Task: estimate the DFT (r2SCAN) result for In2B4SbAs5 (Cm).
Answer: calculated E_gap 0.00 eV

Task: estimate the r²SCAN+rVV10 result for the Ca2N/monolayer GaS junction.
Answer: unrelaxed W_sep 1.31 J m⁻², equilibrium interlayer distance d_eq 2.30 Å, WF of the contact 3.61 eV and sheet-induced vacuum level shift 0.347 eV

Q: What does r²SCAN+U give for Ca2NiWO6 (C2/m)?
A: The m*_DOS (electrons) is 12 m_e, the effective density of states for electrons at T = 300 K is 1.1e+21 per cm³, the E(next same-spin CB) − E(lowest CB) is 0.00 eV, the effective mass (holes) is 2.8 m_e, the valence-band density-of-states effective mass is 4.6 m_e and the N_v at 300 K is 2.4e+20 per cm³.

Q: What does r²SCAN+rVV10 give for monoclinic K2AcPuTe4 (P2/m, no. 10)?
A: The ΔE_hull is 8 meV atom⁻¹, the cohesive energy is 4.03 eV/atom, the mass per unit volume is 5.68 g/cm3 and the DFT+SOC formation energy is -1.582 eV/atom.